* CdZnLi8N4 in P2/m: DFT (PBEsol) mean distance from Zn to its 2 nearest neighbours 1.849 Å, mean distance from Cd to its 2 nearest neighbours 2.043 Å